Computed values

Pd8AuBi2 (C2/m)
functional: r2SCAN meta-GGA
σ_abs/V for a small spherical nanoparticle in water at λ = 400–700 nm: 17 μm²/μm³
σ_abs/V for a small spherical nanoparticle in water at λ = 700–1350 nm: 4.4 μm²/μm³

YSc2P3 (Immm)
functional: r2SCAN meta-GGA
σ_abs/V for a small spherical nanoparticle in water at λ = 400–700 nm: 13 μm²/μm³
σ_abs/V for a small spherical nanoparticle in water at λ = 700–1350 nm: 4.0 μm²/μm³

RuRh4Pt4 (I4/mmm)
functional: r2SCAN meta-GGA
σ_abs/V for a small spherical nanoparticle in water at λ = 400–700 nm: 7.5 μm²/μm³
σ_abs/V for a small spherical nanoparticle in water at λ = 700–1350 nm: 1.5 μm²/μm³

Y8CSe4S3 (R-3m)
functional: r2SCAN meta-GGA
σ_abs/V for a small spherical nanoparticle in water at λ = 400–700 nm: 33 μm²/μm³
σ_abs/V for a small spherical nanoparticle in water at λ = 700–1350 nm: 8.3 μm²/μm³

Y4Pd15Sb (P4/mmm)
functional: r2SCAN meta-GGA
σ_abs/V for a small spherical nanoparticle in water at λ = 400–700 nm: 10 μm²/μm³
σ_abs/V for a small spherical nanoparticle in water at λ = 700–1350 nm: 5.8 μm²/μm³

HfBi (Cmcm)
functional: r2SCAN meta-GGA
σ_abs/V for a small spherical nanoparticle in water at λ = 400–700 nm: 11 μm²/μm³
σ_abs/V for a small spherical nanoparticle in water at λ = 700–1350 nm: 4.0 μm²/μm³

Ti5Zn2Sn (I4/mmm)
functional: r2SCAN meta-GGA
σ_abs/V for a small spherical nanoparticle in water at λ = 400–700 nm: 16 μm²/μm³
σ_abs/V for a small spherical nanoparticle in water at λ = 700–1350 nm: 5.4 μm²/μm³

Ag2Au4Al (Cmmm)
functional: r2SCAN meta-GGA
σ_abs/V for a small spherical nanoparticle in water at λ = 400–700 nm: 24 μm²/μm³
σ_abs/V for a small spherical nanoparticle in water at λ = 700–1350 nm: 2.3 μm²/μm³

HoAuSn (P63mc)
functional: r2SCAN meta-GGA
σ_abs/V for a small spherical nanoparticle in water at λ = 400–700 nm: 9.9 μm²/μm³
σ_abs/V for a small spherical nanoparticle in water at λ = 700–1350 nm: 2.5 μm²/μm³

La2AgZn4Al3 (P-4m2)
functional: r2SCAN meta-GGA
σ_abs/V for a small spherical nanoparticle in water at λ = 400–700 nm: 17 μm²/μm³
σ_abs/V for a small spherical nanoparticle in water at λ = 700–1350 nm: 5.9 μm²/μm³